Simulation summary

## Pd3Bi2MnO8 (P-1), Pb substituting for Bi, 1 in 4
r2SCAN-L results
remark: doubtful: it includes the strain energy of another functional's geometry
substitution energy: -0.18 eV

## Rb2AgAs3Se6 (P21/c), As vacancy, site 4e at 0.39 0.16 0.51
r2SCAN+rVV10 with HSE06 band edges results
remark: further charges may be stable
zero phonon line (electron capture at charge +1): 1.18 eV
relaxation energy (electron capture at charge +1): 0.80 eV
mean phonon energy (electron capture at charge +1): 8 meV
lower bound on the Huang Rhys factor (electron capture at charge +1): 101.2
classical barrier to nonradiative capture (electron capture at charge +1): 0.05 eV

## Br6 Cs1 K2 La1 (R3)
r2SCAN+rVV10 results
electron density of states mass: 40 m_e
effective density of conduction states at 300 K: 6.4e+21 per cm³
distance to the next conduction band: 0.04 eV
hole mass: 16 m_e
hole density of states mass: 19 m_e
effective density of valence states at 300 K: 2.1e+21 per cm³

## Ti5NbRh4 (P4/mmm)
r2SCAN results
absorption of a small sphere in water (400 to 700 nm): 12 μm²/μm³
absorption of a small sphere in water (700 to 1350 nm): 5.0 μm²/μm³

## Re2 Ta1 Ti1 (10-11) surface (R-3m)
r2SCAN results
work function: 3.85 eV

## Ir1 Mn1 Zr2 (P4/mmm)
r2SCAN results
remark: With all its spins parallel, the crystal lies 4.1 meV per spin above this order in r2SCAN, which is far less than in the model. So its spins don't follow the model, and none of these values can be relied on
mean spins with what they induce (Mn): 2.06 μB

## SbNS (P21/c)
r2SCAN+rVV10 shifted to the HSE06 gap results
calculated onset above band gap: 0.41 eV
onset of direct absorption at 10 per μm: 2.87 eV
direct absorption at 589 nm: 0.00 per μm
efficiency of an ideal solar cell 0.5 μm thick by direct absorption: 11.2 %

## CaRhGa4 (Cmcm)
r2SCAN results
width of hyperbolic range: 0.00 eV
mean interband ε2 from 800 to 2500 nm: 54

## barium hexahydroxocuprate(II) (P21/c), (001) surface plane, top layer a half-occupied layer of H, then O, from the bulk band edges
HSE06 results
surface electron affinity: 0.93 eV

## Ag2 Au2 Mg3 (C2/m)
r2SCAN results
resistivity times mean free path along worst axis: 10.8 ×10⁻¹⁶ Ω m²

## Cl2 O1 Ru1 (Immm), temperature: 300 K
r2SCAN+rVV10 results
remark: These force constants put the top of the spectrum at 860 cm⁻¹, where frozen waves give 912, so the fit is doubtful
frequency below which heat is carried in 100 nm grains (50%): 118 cm-1
frequency below which heat is carried in 100 nm grains (90%): 364 cm-1

## Au1 Cl1 O3 Se1 (P-1), O vacancy (VO), Wyckoff site 2i, x = 0.34, y = 0.65, z = 0.05
HSE06 results
remark: further charges may be stable
transition level above valence band (+2/0): 0.56 eV
transition level below conduction band (+2/0): 2.19 eV

## Ba3 Hf2 Mn1 O9 (P-3m1)
r2SCAN+U results
bulk modulus: 170 GPa

## Cr (Im-3m), (211) surface, ending in Cr over Cr
r2SCAN results
moment within spheres of topmost atoms (Cr): 3.27 μB

## SrBi2O4 (C2/m), electrons
HSE06 + SOC results
Seebeck coefficient at 900 K (doping 1e+18 per cm³): -644 μV/K
Seebeck coefficient at 900 K (doping 1e+19 per cm³): -446 μV/K
Seebeck coefficient at 900 K (doping 1e+20 per cm³): -250 μV/K
Seebeck coefficient at 900 K (doping 1e+21 per cm³): -85 μV/K

## Mg2 S3 Se1 Zn2 (P3m1), uniaxial strain ∥ [11-20]: +2%
PBEsol results
volume: 21.8 Å³/atom

## Mg1 Pb4 S5 (Immm)
PBEsol results
bulk modulus: 61 GPa

## Zr3O3N2 (Cm), N on O's site, site 2a at 0.55 0 0.01, in the growth that favours it most
r2SCAN with HSE06 band edges results
remark: further charges may be stable
formation energy with Fermi level at valence band top (charge -1): 2.21 eV

## alpha′-Ag3In (Pm-3m), [110]–[001] shear strain: +5.4%
PBEsol results
lowest optical phonon at the zone centre (negative if imaginary): 91.80 cm⁻¹

## Ga1 O8 Pt3 (R-3m)
r2SCAN+rVV10 results
net spin moment (with spin-orbit coupling): 0.84 μB per formula unit

## Ca1 Ir2 Zr1 (P4/mmm)
PBEsol results
formation energy: -0.60 eV/atom

## K5Bi2Sb2 (C2/m)
r2SCAN+rVV10 results
density: 3.94 g/cm³
energy above competing phases: 4 meV/atom
cohesive energy: 2.22 eV/atom
states at Fermi level: 0.22 per eV per atom

## Ba4 Bi3 O10 (103) surface (I4/mmm)
r2SCAN results
surface energy: 0.54 J/m2

## Cd4 Hg2 S1 Se5 (P3m1)
PET-OMat-S (machine-learned potential) results
lowest optical phonon at the zone centre (negative if imaginary): 19.36 cm⁻¹
mean lattice thermal conductivity at 300 K: 1.459 W/(m K)
lattice thermal conductivity across the c axis at 300 K: 1.611 W/(m K)
lattice thermal conductivity along the c axis at 300 K: 1.155 W/(m K)
mean lattice thermal conductivity at 300 K with a single isotope of each element: 1.471 W/(m K)

## Ba6 N6 O1 Re2 (R-3), temperature: 300 K
r2SCAN results
frequency below which heat is carried in 100 nm grains (50%): 42 cm-1
frequency below which heat is carried in 100 nm grains (90%): 96 cm-1

## Be1 Ge1 Li2 O4 (Pc)
HSE06 results
calculated least direct gap: 6.63 eV

## Mo2 Nb2 Ti1 (I4/mmm)
PBEsol results
resistivity times mean free path, ρλ (in the basal plane): 5.274 10⁻¹⁶ Ω m²
resistivity times mean free path, ρλ (along c): 8.731 10⁻¹⁶ Ω m²
Poisson's ratio (Hill average): 0.358
longitudinal speed of sound in a polycrystal: 5.661 km/s
transverse speed of sound in a polycrystal: 2.663 km/s
elastic Debye temperature: 352.2 K

## As1 Cd1 Ge1 P1 (Cc), substitutional O impurity at the As site (OAs), at the chemical potential limit most favorable to the defect
r2SCAN with HSE06 band edges results
remark: further charges may be stable
formation energy with Fermi level at valence band top (charge +1): 1.57 eV
formation energy with Fermi level at valence band top (charge 0): 2.16 eV
formation energy with Fermi level at valence band top (charge -1): 2.73 eV

## K1 Rb1 Se5 (Cm)
r2SCAN+rVV10 shifted to the HSE06 gap results
refractive index at 589 nm (nearly perpendicular to the bc plane): 3.14
refractive index at 589 nm (along b): 4.28
refractive index at 589 nm (at 3° from c): 4.25

## As1 P3 Sn2 Zn2 (C2)
r2SCAN results
gap slope with pressure: 73.4 meV/GPa
calculated gap slope with log volume: -5.18 eV
calculated least direct gap slope with log volume: -5.18 eV
hydrostatic bulk modulus: 70.7 GPa

## MnNiSn (Cmcm)
vdW-DF results
net magnetic moment: 1.16 μB/atom

## Ge3 Se1 Te4 Y8 (R-3m)
r2SCAN+rVV10 results
electrons per atom (filled shells, Y 4d): 2.0
band centre from the Fermi level (filled shells, Y 4d): -3.10 eV
electrons per atom (filled shells, Ge 4s): 1.4
band centre from the Fermi level (filled shells, Ge 4s): -8.40 eV
electrons per atom (filled shells, Ge 4p): 3.3
band centre from the Fermi level (filled shells, Ge 4p): -1.95 eV